First-principles data

| formula | symmetry | theory | net magnetisation [μB per formula unit] |
|---|---|---|---|
| TiNbO4 | P21/c, no. 14 | r²SCAN | 1.00 |
| VClF2 | P42/mnm | r2SCAN+U | 2.0 |